DFT results

Within DFT (PBEsol), LiPbAs (space group P42/mmc) is found to have a unit cell volume of 163.3 Å³, a number of atoms in the cell of 6 and a volume per atom of 27.22 Å³.
Within DFT (PBEsol), cubic IrRhHgGa (space group F-43m, no. 216) is found to have a unit cell volume (16 atoms) of 242.5 Å³ and a volume per atom of 15.16 Å³.
Within r2SCAN meta-GGA, orthorhombic WTi2C3 (space group Amm2, no. 38) is found to have a unit cell volume (Z = 2) of 127.8 Å³.
Within PBE+D3(BJ), hexagonal ZrS2 (space group P63/mmc, no. 194) is found to have a unit cell volume of 128.8 Å³, a number of atoms in the cell of 6 and a volume per atom of 21.46 Å³.